[MS-B86bl] aluminum selenide (AlSe) (Fm-3m): cell volume (8 atoms) = 160.9 Å³
[r2SCAN meta-GGA] gold scandium oxide (AuScO2) (P6_3/mmc): cell volume = 110.4 Å³, number of formula units Z = 2
[GFN1-xTB (tight binding)] In3PAs2 (P3m1): cell volume = 165.1 Å³, number of atoms in the cell = 6, volume per atom = 27.51 Å³
[r2SCAN meta-GGA] Ta2BC (Pmmn): cell volume = 179.4 Å³, number of formula units Z = 4